W(110) on C-ended WC(0001) (tungsten carbide structure) by r2SCAN+rVV10 => interface separation energy 8.58 J/m², work of adhesion (capped at twice the metal surface energy) 7.82 J/m², θ$_c$ 0 °, equilibrium interfacial distance d$_0$ 1.44 Å
monoclinic NdCuS$_2$ (001) grown on tetragonal ZrO$_2$ (101) by r2SCAN+rVV10 => work of separation per unit area 0.97 J/m², shortest nearest-neighbour distance across the interface 2.20 Å, interfacial dipole energy 0.52 eV
Fm-3m PbSe(111) on Pmn21 Cu2HgSiS4(010) by r2SCAN+rVV10 => work of separation per unit area 0.26 J/m², shortest nearest-neighbour distance across the interface 3.23 Å, interfacial dipole energy -0.27 eV
tetragonal SnO (001) grown on hexagonal WS$_2$ (0001) by r2SCAN+rVV10 => work of separation per unit area 0.27 J/m², shortest nearest-neighbour distance across the interface 3.69 Å, interfacial dipole energy -0.13 eV
cubic BN (110) grown on cubic Y$_2$O$_3$ (110) by r2SCAN+rVV10 => work of separation per unit area 1.88 J/m², shortest nearest-neighbour distance across the interface 1.47 Å, interfacial dipole energy 3.14 eV
hexagonal ScAl$_3$C$_3$ (0001) grown on hexagonal WSe$_2$ (0001) by r2SCAN+rVV10 => work of separation per unit area 1.01 J/m², shortest nearest-neighbour distance across the interface 2.90 Å
cubic Ra (100) grown on triclinic HfZrO$_4$ (001) [baddeleyite (001)] by r2SCAN+rVV10 (remark: this method failed a lab check: work of separation) => work of separation per unit area 0.92 J/m²
Fm-3m Rh2P(100) on Fm-3m Rh(100), fit 2 by r2SCAN+rVV10 => work of separation per unit area 5.57 J/m², shortest nearest-neighbour distance across the interface 2.70 Å, ΔΦ (film relative to the substrate) -0.495 eV